{"compound": "Ba2Mg4AlGe3", "space_group": "P-4m2", "method": "r²SCAN", "mean interband ε2 from 800 to 2500 nm": 11}